Q: What does DFT-r2SCAN give for L12 VPd₃ (under uniaxial strain of +2.25% in the [111] direction, other dimensions fixed) (remark: not the ground state)?
A: The computed band gap is 0.00 eV.

Task: estimate the an estimate of Ce³⁺'s light (r2SCAN+U ΔSCF and a learned potential's force constants, scaled to measurement) result for Li₂SrSiO₄ in Ama2, orthorhombic.
Answer: estimated Ce³⁺ 5d–4f photoluminescence (PL) energy 3.12 eV

Task: estimate the DFT-r2SCAN result for Al(SeO₄)F in C2/c, monoclinic (at a temperature of 600 K).
Answer: lattice thermal conductivity (κ_l) along [100] 3.0 W/(m·K), phonon thermal conductivity along b 3.0 W/(m·K) and c-axis lattice thermal conductivity 3.1 W/(m·K)

Q: What does r2SCAN+rVV10 give for Ge₃₂As₂₈Se₄₀ glass (remark: a learned potential made the glass)?
A: The volumetric mass density is 4.62 g/cc.